{"compound": "ZrS2", "space_group": "I4/m", "lab value": "ZrS2 (P-3m1): band gap 1.7 eV", "method": "r²SCAN", "band gap Eg neglecting spin-orbit coupling (r2SCAN) [eV]": 1.47}
{"compound": "RbKAs2S4", "space_group": "C2", "method": "r²SCAN", "band gap Eg neglecting spin-orbit coupling (r2SCAN) [eV]": 2.06}
{"compound": "BaSr2In6O12", "space_group": "P-6", "method": "r²SCAN", "band gap Eg neglecting spin-orbit coupling (r2SCAN) [eV]": 2.59}
{"compound": "Tl3Y(PO4)2", "space_group": "P-3m1", "method": "r²SCAN", "band gap Eg neglecting spin-orbit coupling (r2SCAN) [eV]": 3.95}
{"compound": "C4H12AlN", "space_group": "P21/c", "method": "r²SCAN", "band gap Eg neglecting spin-orbit coupling (r2SCAN) [eV]": 5.64}
{"compound": "C4H16I4N2O2Sn", "space_group": "P21/c", "method": "r²SCAN", "band gap Eg neglecting spin-orbit coupling (r2SCAN) [eV]": 1.28}
{"compound": "K2Hg(SeO3)2", "space_group": "R-3m", "method": "r²SCAN", "band gap Eg neglecting spin-orbit coupling (r2SCAN) [eV]": 2.62}
{"compound": "Cs2Rb3NaCl6", "space_group": "C2/m", "method": "r²SCAN", "band gap Eg neglecting spin-orbit coupling (r2SCAN) [eV]": 5.44}
{"compound": "FrInP2S7", "space_group": "C2", "method": "r²SCAN", "band gap Eg neglecting spin-orbit coupling (r2SCAN) [eV]": 2.45}
{"compound": "C17H12Mn2O5", "space_group": "Pmn21", "method": "r²SCAN", "band gap Eg neglecting spin-orbit coupling (r2SCAN) [eV]": 2.42}
{"compound": "Na4ThMo4O16", "space_group": "I41/a", "method": "r²SCAN", "band gap Eg neglecting spin-orbit coupling (r2SCAN) [eV]": 4.35}
{"compound": "La2N2S", "space_group": "C2/c", "method": "r²SCAN", "band gap Eg neglecting spin-orbit coupling (r2SCAN) [eV]": 0.81}
{"compound": "LaSbO2Se", "space_group": "Cmcm", "method": "r²SCAN", "band gap Eg neglecting spin-orbit coupling (r2SCAN) [eV]": 2.68}
{"compound": "Rb3GeSe3", "space_group": "C2/m", "method": "r²SCAN", "band gap Eg neglecting spin-orbit coupling (r2SCAN) [eV]": 2.21}
{"compound": "C12H8B2Br2O2", "space_group": "P21/c", "method": "r²SCAN", "band gap Eg neglecting spin-orbit coupling (r2SCAN) [eV]": 2.77}